{"formula": "GaYbGe", "sg": "P6₃/mmc", "xc": "DFT-r2SCAN", "free-carrier plasma frequency [eV]": 2.45, "root mean square (RMS) electron velocity on the Fermi surface [×10⁵ m/s]": 3.39, "λ × ρ_0 [×10⁻¹⁶ Ω m²]": 29.9, "lowest plasma frequency ω_p [eV]": 2.18, "ω_p,max [eV]": 2.57, "ρλ product along the best axis [×10⁻¹⁶ Ω m²]": 28.3}
{"formula": "C15H18N4O2", "sg": "P-1", "xc": "DFT-HSE06", "calculated band gap [eV]": 4.6}
{"formula": "Mg3MoH6", "sg": "R-3", "xc": "DFT-r2SCAN", "volume [A^3/atom]": 9}
{"formula": "Sn₃In₂Ba₂", "sg": "C2/m", "xc": "DFT-r2SCAN", "interband contribution to ε_2 at 0.5 eV": 51, "interband contribution to ε_2 at 0.75 eV": 44, "interband contribution to ε_2 at 1 eV": 33, "interband contribution to ε_2 at 1.25 eV": 29, "interband contribution to ε_2 at 1.5 eV": 29, "interband contribution to ε_2 at 2 eV": 21}
{"formula": "Ge₂Hg₂STe₃", "sg": "P4/mmm", "xc": "DFT (LDA)", "N(E) within ~0.2 eV of E_F [states/eV per atom]": 0.309}
{"formula": "C2/m Ni3Sn4(100) on F-43m GaP(110)", "xc": "r²SCAN+rVV10", "shortest interatomic distance across the interface [angstrom]": 2.20, "interface dipole potential [eV]": -0.767}
{"formula": "Gd4Zn5Ge6", "sg": "Cmc21", "xc": "DFT-r2SCAN", "DOS at E_F [per eV per atom]": 0.079}
{"formula": "ReCoCu2AuGe", "sg": "P21/m", "xc": "DFT-r2SCAN", "ΔE_f [eV atom⁻¹]": 0.1}
{"formula": "InAg₂BaTe₄", "sg": "I4̄2m", "xc": "r²SCAN+rVV10", "electric field gradient (EFG) V_zz at silver nuclei [×10²¹ V/m²]": 9.23, "silver electric field gradient (EFG) asymmetry parameter": 0.00, "electric field gradient (EFG) V_zz at barium nuclei [×10²¹ V/m²]": -1.64, "barium electric field gradient (EFG) asymmetry parameter": 0.00, "magnitude of e²qQ/h at the Ba site [MHz]": 9.34, "highest NQR transition frequency for Ba [MHz]": 4.67}
{"formula": "Ba₆Al₄B₁₄O₃₃", "sg": "P1̄", "xc": "AM05", "calculated direct band gap [eV]": 4.71}
{"formula": "iridium (111)/MoSi₂N₄ monolayer contact", "xc": "r²SCAN+rVV10", "work per unit area to rigidly separate the interface [J m-2]": 0.500, "interfacial separation d_int [angstrom]": 3.263, "work function Φ of the contact [eV]": 5.591, "ΔE_vac on adding the sheet [eV]": -0.907}
{"formula": "PtCs₂Cl₄IBr", "sg": "I4mm", "xc": "MACE-MPA-0 (machine-learned potential)", "lowest Γ-point phonon frequency excluding acoustic modes (imaginary reported as negative) [1/cm]": 26.92}
{"formula": "PtIrLa", "sg": "Imma", "xc": "DFT-r2SCAN", "total DOS at the Fermi energy calculated with SOC [per eV per atom]": 0.58, "binding energy per atom relative to free atoms (SOC included) [eV atom⁻¹]": 6.08}
{"formula": "Ba₂GeBr₆", "sg": "P2₁/c", "xc": "r²SCAN+rVV10", "volume [A^3/atom]": 33}
{"formula": "Ti₂Hf₃GeB₈", "sg": "P6̄m2", "xc": "DFT-r2SCAN", "phonon-limited resistivity at 300 K along the most conductive direction (r2SCAN) [μΩ-cm]": 13.89, "r2SCAN electrical resistivity anisotropy ratio (max/min)": 1.86, "electrical resistivity due to phonon scattering at 77 K, calculated with Ziman's formula and the r2SCAN functional [μΩ-cm]": 2.39, "phonon-limited temperature coefficient of resistivity α (r2SCAN, 300 K) [% per K]": 0.401, "Drude mean free time of electrons at 300 K from the r2SCAN functional [fs]": 19.5, "r2SCAN plasma frequency [eV]": 3.91}
{"formula": "Ni₄Hf₃Sc", "sg": "Pm", "xc": "DFT-r2SCAN", "interband contribution to ε_2 at 0.5 eV": 78, "interband contribution to ε_2 at 0.75 eV": 53, "interband contribution to ε_2 at 1 eV": 36, "interband contribution to ε_2 at 1.25 eV": 29, "interband contribution to ε_2 at 1.5 eV": 23, "interband contribution to ε_2 at 2 eV": 22}
{"formula": "Sr₆PN₂I₃", "sg": "C2/m", "xc": "r²SCAN+rVV10", "electron effective mass at 18° from the a axis [mₑ]": 0.51, "conduction-band effective mass at 18° from the normal to the (001) plane [mₑ]": 0.57, "electron effective mass m_e* along the b direction [mₑ]": 0.59}
{"formula": "stannite SnCu₂BeS₄", "xc": "PET-OMat-S (machine-learned potential)", "volume [A^3/atom]": 19}
{"formula": "Zn3Hg3Se5Te", "sg": "P3m1", "xc": "PET-OMAD-S (machine-learned potential)", "volume [A^3/atom]": 26}
{"formula": "AgCu₄Y", "sg": "F4̄3m", "xc": "DFT-r2SCAN", "electric field gradient (EFG) V_zz at yttrium nuclei [×10²¹ V/m²]": 0.00, "electric field gradient (EFG) V_zz at copper nuclei [×10²¹ V/m²]": -3.84, "copper electric field gradient (EFG) asymmetry parameter": 0.00, "magnitude of e²qQ/h at the Cu site [MHz]": 20.4, "highest NQR transition frequency for Cu [MHz]": 10.2, "electric field gradient (EFG) V_zz at silver nuclei [×10²¹ V/m²]": 0.00}
{"formula": "larnite (calcium orthosilicate)", "case": "arsenic on the silicon site", "xc": "r²SCAN with HSE06 band edges", "(+/-) level relative to the valence band maximum [eV]": 3.83, "(+/-) level's depth below the conduction band minimum [eV]": 2.82}
{"formula": "potassium hexabromostannate(IV)", "sg": "P4/mnc", "xc": "r²SCAN+rVV10", "remark": "has imaginary modes", "phonon ω_min (imaginary modes negative) [1/cm]": -19, "maximum phonon wavenumber [1/cm]": 236, "highest zone-centre LO frequency [1/cm]": 236}
{"formula": "cubic scandium arsenide (100)/hexagonal lanthanum fluoride selenide (101̄0) interface", "xc": "r²SCAN+rVV10", "remark": "this method failed a lab check: work of separation", "separation work [J m-2]": 0.56}
{"formula": "V₂CaCs₂O₇", "sg": "P2₁/c", "xc": "r²SCAN shifted to the HSE06 gap", "refractive index along c* at a wavelength of 589 nm": 1.80, "RI at 589 nm (along a)": 1.90, "RI at 589 nm (along b)": 1.91}